Computed values

formula	space group	case	method	result
rhombohedral F12 Li3 Na3 V2	R-3c, rhombohedral	-	r2SCAN+U shifted to the HSE06 gap	onset of direct absorption at 10 per μm 7.49 eV; direct absorption at 589 nm 0.00 per μm; efficiency of an ideal solar cell 0.5 μm thick by direct absorption 0.1 %
1T-NbSe2	P-3m1	-	vdW-DF-C09	lowest optical phonon at the zone centre (negative if imaginary) 144.9 cm⁻¹
orthorhombic Fe1 Mn5	Cmmm, orthorhombic	(010) slab, terminated by 2 Mn, with MnFe beneath	r2SCAN	tensile surface stress averaged over directions 0.0 N/m
Ba0.5Pb0.5TiO3/KTaO3 heterojunction on LaScO3(001)	-	-	a dielectric-dependent hybrid + spin-orbit coupling	hole barrier from the first layer into the second 0.539 eV; calculated first layer's gap 2.81 eV; calculated second layer's gap 3.65 eV
MnFeB2	Pmc21	-	phonons alone in PBEsol, with the spins held in order, at 300 K	phonon-limited resistivity at 300 K 51.18 μΩ cm; phonon-limited mean free path of electrons at 300 K 4.9 nm
Co8Pt	Cmcm	-	r2SCAN+rVV10	calculated band gap 0.00 eV
triclinic Ge4 Sn3	P-1, triclinic	Si substituting for Sn (site 3 of 3), 1 of 12 replaced	r2SCAN	lattice constant a 4.259 Å; lattice constant b 7.367 Å; lattice constant c 12.79 Å; mean distance from the doped site to its 4 nearest neighbours 2.455 Å; change in volume per atom -2.170 %
triclinic F6 V1 Zn1	P-1, triclinic	-	r2SCAN+U	elastic constant (C44) 45.3 GPa; elastic constant (C55) 28.2 GPa; elastic constant (C66) 25.7 GPa; elastic constant (C14) -19.3 GPa; elastic constant (C15) 3.7 GPa; elastic constant (C16) -5.3 GPa